Q: What does r2SCAN give for monoclinic N6NpU2 (space group C2/m)?
A: The modulus of the Np atomic spin moment with SO coupling is 0.92 Bohr magnetons and the net spin magnetisation including spin-orbit coupling is 0.90 μB per formula unit.

Q: What does r2SCAN give for triclinic Li6O7Pu2 (space group P-1)?
A: The modulus of the Pu atomic spin moment with SO coupling is 3.32 Bohr magnetons.

Task: estimate the r2SCAN result for tetragonal BiCu2GdO2S2 (space group P4mm).
Answer: modulus of the Gd atomic spin moment with SO coupling 6.83 Bohr magnetons

Q: What does r²SCAN+rVV10 give for monoclinic Rb3Te6TlU2 (space group C2/m)?
A: The modulus of the U atomic spin moment with SO coupling is 1.99 Bohr magnetons.

Q: What does r²SCAN+rVV10 give for monoclinic Cl4ORbU (space group C2/m)?
A: The modulus of the U atomic spin moment with SO coupling is 0.84 Bohr magnetons.

Task: estimate the r²SCAN+rVV10 result for monoclinic BrIOU (space group Pc).
Answer: modulus of the U atomic spin moment with SO coupling 1.47 Bohr magnetons and net spin magnetisation including spin-orbit coupling 1.88 μB per formula unit

Task: estimate the r²SCAN+rVV10 result for trigonal Cl6KPuRb (space group P-31c).
Answer: modulus of the Pu atomic spin moment with SO coupling 3.67 Bohr magnetons and net spin magnetisation including spin-orbit coupling 3.86 μB per formula unit

Task: estimate the r²SCAN+rVV10 result for Rb2RhI2Br4 (space group Fmmm).
Answer: modulus of the Rh atomic spin moment with SO coupling 0.18 Bohr magnetons and net spin magnetisation including spin-orbit coupling 0.68 μB per formula unit

Q: What does r2SCAN give for orthorhombic Cr5FeTa6 (space group Immm)?
A: The modulus of the Ta atomic spin moment with SO coupling is 0.16 Bohr magnetons, the modulus of the Fe atomic spin moment with SO coupling is 0.49 Bohr magnetons and the net spin magnetisation including spin-orbit coupling is 3.13 μB per formula unit.

Q: What does r²SCAN+U give for rhombohedral Cs2O12VW3 (space group R-3m)?
A: The modulus of the V atomic spin moment with SO coupling is 0.77 Bohr magnetons and the net spin magnetisation including spin-orbit coupling is 1.00 μB per formula unit.

Task: estimate the r²SCAN+rVV10 result for trigonal Mn2PdTe6 (space group P-31m).
Answer: modulus of the Mn atomic spin moment with SO coupling 3.66 Bohr magnetons and net spin magnetisation including spin-orbit coupling 6.34 μB per formula unit

Task: estimate the r²SCAN+U result for Ac2ZnMnO6 (space group C2/m).
Answer: modulus of the Mn atomic spin moment with SO coupling 2.62 Bohr magnetons